Formula; Space group; Functional; Average Cs Bader charge [e]; Average Cr Bader charge [e]; Average Se Bader charge [e]; Average S Bader charge [e]
CrCs2Se2S; C2/c; r²SCAN+rVV10; 0.79; 1.30; -0.91; -1.05